| Formula | Symmetry | Functional | Mean longitudinal polar phonon [meV] |
|---|---|---|---|
| SnWO4 | P213 | r2SCAN | 35 |
| CoSbS | #198 | r2SCAN | 32 |
| Ga₂MgTe₄ | #82 | r2SCAN+rVV10 and r2SCAN | 26 |
| TaSr₂N₃ | #15 | r2SCAN | 47 |
| Sn2P2Se6 | Pc | r2SCAN+rVV10 and r2SCAN | 15 |
| Na₃As | #194 | r2SCAN | 22 |
| CrMgSr₂N₄ | #59 | r2SCAN | 53 |
| PtSnS4 | P2/m | r2SCAN+rVV10 and r2SCAN | 28 |
| Ca₂BaSe₃ | #164 | r2SCAN+rVV10 and r2SCAN | 28 |